Computed values

Compound, Symmetry, System, Theory, Remark, Result
Zr₃Ir₂RhAl₃, P31m, "Al_Zr⁰, 27-atom cell", v2-sregTM, -, average DOS within approximately ±0.4 eV of the Fermi level 0.567 states/eV per atom
CaYMg₆, Amm2, -, r²SCAN, -, theoretical Eg 0.0 eV
Al2SiTe, I-42d, -, HSE, -, length of lattice vector a 5.946 angstrom; unit cell dimension c 11.90 angstrom; ρ 3.310 g/cm³; nearest-neighbor distance averaged over all atoms 2.507 angstrom; average distance from Si to its 4 nearest neighbors 2.430 angstrom
Rb₂PbNpBr₈, P2/m, -, r²SCAN+U, -, electric field gradient Vzz at Rb -3.49 ×10²¹ V/m²; (Vxx − Vyy)/Vzz at the Rb site 0.45; Rb quadrupolar coupling magnitude 11.3 MHz; highest zero-field quadrupole resonance frequency of the Rb nuclei 5.83 MHz; electric field gradient Vzz at Pb -36.7 ×10²¹ V/m²; (Vxx − Vyy)/Vzz at the Pb site 0.26
Sc₃Ni₄Si₄, Immm, -, r²SCAN, -, cell volume per atom 14 A^3/atom
Fe₂GaCl₈, Cm, -, r²SCAN+U+rVV10, -, formation energy from the elements -1.1 eV per atom
Mn2FeAl3, P4/mmm, -, r²SCAN, -, minimum iron–aluminum bond distance d_min 2.62 angstrom; minimum manganese–aluminum bond distance d_min 2.63 angstrom
Cs₂CdPb(311) surface, Cmcm, -, r²SCAN+rVV10, perhaps lowered by a distortion, surface energy γ 0.4 J/m^2
stannite-type Cu₂CdGeTe₄, -, -, r²SCAN+rVV10, -, formation energy from the elements -0.2 eV per atom
Y6As5, C2/m, -, r²SCAN, -, transport spin polarisation Pt (negative for minority spin) 0.00 %; minimum plasma frequency over all directions 2.32 eV; maximum plasma frequency over all directions 2.53 eV; ρ × λ 41.9 10⁻¹⁶ Ω m²; ρλ along the best axis 37.7 10⁻¹⁶ Ω m²; (ρλ)_max (worst axis) 45.8 10⁻¹⁶ Ω m²
Fe7Al12, P-1, "(010) surface, ending in Al over FeAl", r²SCAN, -, WF 4.4 eV
a-Ge₇Sb₃₈Te₅₅, -, -, r²SCAN+rVV10, a learned potential made the glass, mass density 5.856 g/cm³; tensile modulus 22.951 GPa; average atomic coordination 2.720; average nearest-neighbor bond length 2.871 angstrom; ΔEf 0.019 eV per atom
C₁₆H₆O₈Pb₂, C2/m, -, r²SCAN+rVV10, -, elastic stiffness constant C46 7.1 GPa
MgAg2Sn, P4/mmm, -, r²SCAN, -, worst-axis resistivity scaling figure of merit ρ0 × λ 21.9 ×10⁻¹⁶ Ω m²
Sr₀.₃₅Ba₀.₆₅WO₄, I4₁/a, statistically disordered mixed crystal, HSE, -, "energy gap to the conduction band edge at the zone-boundary point k = (0, 0, 1) 6.27 eV; Ec(k ≈ (0.36, 0.54, 0)) − E_VBM 6.39 eV; Ec(k ≈ (0.3, 0.06, 1)) − E_VBM 6.50 eV"
Ba₂TlPCl₂, P-6m2, "+4.5% biaxial strain in the (0001) plane, other dimensions held", GGA-PBEsol, -, energy relative to the unstrained structure 26.23 meV per atom; ⟨σ∥⟩ (tension positive) 2.669 GPa
stillwellite-type BaBAsO₅, -, "V_O⁰, site 6c at 0.15 0.58 0.32, O-rich", r²SCAN, -, formation energy before geometry optimization 2.85 eV; change in total magnetization 0.0 μ_B
Al₃MoRu₂, P4/mmm, -, SevenNet-0 (machine-learned potential), -, formation energy from the elements -0.5 eV per atom
Sr₃Ca₂Bi₄, P2₁/c, -, r²SCAN+rVV10, -, cell volume per atom 35 A^3/atom
Zr₂GaN, P6₃/mmc, -, r²SCAN, -, Ga quadrupolar coupling magnitude 66.2 MHz; highest zero-field quadrupole resonance frequency of the Ga nuclei 33.1 MHz; electric field gradient Vzz at N -0.16 ×10²¹ V/m²; (Vxx − Vyy)/Vzz at the N site 0.00; N quadrupolar coupling magnitude 0.077 MHz; highest zero-field quadrupole resonance frequency of the N nuclei 0.058 MHz
luzonite-type Ga₃AlAs₄, -, -, Boltzmann equation in r²SCAN, -, "proportion of κL due to wave-like phonon tunnelling at 300 K (Boltzmann equation, r2SCAN) 0.74 %; ratio of largest to smallest principal lattice thermal conductivity at 300 K from the phonon Boltzmann equation at the r²SCAN level 1.00; lowest directional κL at 300 K (r2SCAN, phonon BTE) 35.59 W/mK; mean phonon Γ/ω at 300 K (r2SCAN BTE) 0.36 %; average lattice thermal conductivity at 300 K (r2SCAN) 35.59 W/mK"
MgZn₂S₃, I-4m2, +1.5% shear strain between [001] and [110], mBJ, -, theoretical Eg 4.0 eV
AlOCl, Pmmn, "(001) surface, ending in Cl over Al, from the bulk band edges", r²SCAN+rVV10, -, E_vac − E_VBM 8.2 eV
IrOs₂Te₆, Pnma, compare: mixture, DFT-LDA, -, V0 (LDA) 22.97 A^3/atom; energy of formation ΔEf (DFT-LDA) -0.149 eV per atom